C30H18CuN2O8Re2S10 [P-1] by r2SCAN+rVV10 => valence band edge splitting ΔE_v between spin channels 0.12 eV, width of the fully spin-polarized energy window above the CBM 0.82 eV
Cr1 K3 Sc2 Se6 [C2/m] by r2SCAN+rVV10 => valence band edge splitting ΔE_v between spin channels 0.04 eV, width of the fully spin-polarized energy window above the CBM 0.23 eV
Gd1 Ge3 H2 K3 O10 [Pnma] by r2SCAN => valence band edge splitting ΔE_v between spin channels 0.22 eV, width of the fully spin-polarized energy window above the CBM 0.05 eV
Rb2KWCl8 [P-1] by r2SCAN+U+rVV10 => valence band edge splitting ΔE_v between spin channels 0.01 eV, width of the fully spin-polarized energy window above the CBM 0.60 eV
C18H20CuN2O4 [P-1] by r2SCAN+rVV10 => valence band edge splitting ΔE_v between spin channels 0.08 eV, width of the fully spin-polarized energy window above the CBM 0.93 eV
Pu2 Rb3 Se6 Ti1 [C2/m] by r2SCAN+rVV10 => valence band edge splitting ΔE_v between spin channels 1.41 eV, width of the fully spin-polarized energy window above the CBM 0.65 eV
Pb2Cu7(AsO4)6 [P-1] by r2SCAN+U => valence band edge splitting ΔE_v between spin channels 0.04 eV, width of the fully spin-polarized energy window above the CBM 0.07 eV
C4H6CuO6 [P2_1/c] by r2SCAN+rVV10 => valence band edge splitting ΔE_v between spin channels 0.08 eV, width of the fully spin-polarized energy window above the CBM 2.78 eV
Ag1 Br8 H2 Pu1 [P-1] by r2SCAN+rVV10 => valence band edge splitting ΔE_v between spin channels 0.06 eV, width of the fully spin-polarized energy window above the CBM 1.77 eV
Ca2MnV2O8·2H2O [P-1] by r2SCAN+U => valence band edge splitting ΔE_v between spin channels 1.63 eV, width of the fully spin-polarized energy window above the CBM 0.08 eV
Co1 Mn5 O12 [C2/m] by r2SCAN+U+rVV10 => valence band edge splitting ΔE_v between spin channels 0.14 eV, width of the fully spin-polarized energy window above the CBM 0.08 eV
TlCu(SO4)(OH) [P21/m] by r2SCAN+U+rVV10 => valence band edge splitting ΔE_v between spin channels 0.02 eV, width of the fully spin-polarized energy window above the CBM 2.02 eV
Cu1 K2 Mn1 S4 [Fddd] by r2SCAN => valence band edge splitting ΔE_v between spin channels 0.18 eV, width of the fully spin-polarized energy window above the CBM 1.00 eV
Ce1 Cs1 I4 [C2/c] by r2SCAN+U => valence band edge splitting ΔE_v between spin channels 0.01 eV, width of the fully spin-polarized energy window above the CBM 0.32 eV
C6 Fe1 Fr2 Mn1 N6 [Fm-3m] by r2SCAN => valence band edge splitting ΔE_v between spin channels 0.78 eV, width of the fully spin-polarized energy window above the CBM 0.88 eV
KHfCl14 [P1] by r2SCAN+rVV10 => valence band edge splitting ΔE_v between spin channels 0.00 eV, width of the fully spin-polarized energy window above the CBM 2.20 eV
FeAm3O6 [Cmc21] by r2SCAN+U => valence band edge splitting ΔE_v between spin channels 2.30 eV, width of the fully spin-polarized energy window above the CBM 1.69 eV
YUF6 [Fm-3m] by r2SCAN+U => valence band edge splitting ΔE_v between spin channels 6.08 eV, width of the fully spin-polarized energy window above the CBM 0.12 eV
Cr(PO4)F [C2/c] by r2SCAN+U => valence band edge splitting ΔE_v between spin channels 0.50 eV, width of the fully spin-polarized energy window above the CBM 2.15 eV
VP4O12 [Pbcn] by r2SCAN+U => valence band edge splitting ΔE_v between spin channels 0.95 eV, width of the fully spin-polarized energy window above the CBM 0.78 eV
KCuMnCl5 [C2/c] by r2SCAN+U+rVV10 => valence band edge splitting ΔE_v between spin channels 0.88 eV, width of the fully spin-polarized energy window above the CBM 3.54 eV
Br5 K2 U1 [Pnma] by r2SCAN+U => valence band edge splitting ΔE_v between spin channels 2.09 eV, width of the fully spin-polarized energy window above the CBM 0.71 eV
Mn23FeO32 [P-1] by r2SCAN+U => valence band edge splitting ΔE_v between spin channels 0.24 eV, width of the fully spin-polarized energy window above the CBM 0.03 eV
Ag1 Rb1 Se3 U1 [Cmcm] by r2SCAN+rVV10 => valence band edge splitting ΔE_v between spin channels 0.91 eV, width of the fully spin-polarized energy window above the CBM 0.94 eV